Computed values

compound, space group, system, method, remark, γ_surf [J m⁻²]
(10-1)-oriented chopinite Mg3O8P2 surface, "P2_1/c, #14", -, r²SCAN, -, 0.85
(10-11)-oriented rhombohedral HfSn4Ti6 surface, "R-3m, #166", "outermost layer a half-occupied layer of Hf, subsurface TiSn", r²SCAN, -, 1.53
(001)-oriented orthorhombic Cu2S2Se2SnZn surface, "Fmm2, #42", -, r²SCAN+rVV10, may be polar, 1.03
(023)-oriented orthorhombic AlN2Zr4 surface, "Cmcm, #63", -, r²SCAN, -, 1.89